Computed values

Calculations on In2MnF5 (Pbcn, no. 60) with r2SCAN+U yield an average Bader volume of Mn of 10.3 Å^3, an average Bader volume of In of 22.2 Å^3 and an average Bader volume of F of 16.3 Å^3.
With r2SCAN, we obtain for MnTi2B2 (P4/mbm, no. 127) an average Bader volume of Ti of 8.6 Å^3, an average Bader volume of Mn of 12.9 Å^3 and an average Bader volume of B of 10.8 Å^3.
With r2SCAN+rVV10, we obtain for C2H6KO6P (P2_1/c, no. 14) an average Bader volume of K of 19.0 Å^3, an average Bader volume of H of 3.1 Å^3, an average Bader volume of C of 7.8 Å^3, an average Bader volume of P of 3.5 Å^3 and an average Bader volume of O of 17.6 Å^3.
With r2SCAN, we obtain for IrNi2 (I4/mmm, no. 139) an average Bader volume of Ni of 10.4 Å^3 and an average Bader volume of Ir of 15.2 Å^3.
Calculations on MnNiP2O7 (C2, no. 5) with r2SCAN+U yield an average Bader volume of Ni of 9.2 Å^3, an average Bader volume of Mn of 10.6 Å^3, an average Bader volume of P of 2.7 Å^3 and an average Bader volume of O of 13.6 Å^3.
Calculations on GaAu5Sc6 (Cmmm, no. 65) with r2SCAN yield an average Bader volume of Sc of 11.2 Å^3, an average Bader volume of Au of 28.3 Å^3 and an average Bader volume of Ga of 23.2 Å^3.
Calculations on BaHfSe3 (Cmcm) with r2SCAN+rVV10 yield an average Bader volume of Ba of 28.8 Å^3, an average Bader volume of Hf of 13.0 Å^3 and an average Bader volume of Se of 34.8 Å^3.
With r2SCAN, we obtain for Nb3CSe3 (P2_1/m, no. 11) an average Bader volume of Nb of 13.1 Å^3, an average Bader volume of C of 12.0 Å^3 and an average Bader volume of Se of 25.0 Å^3.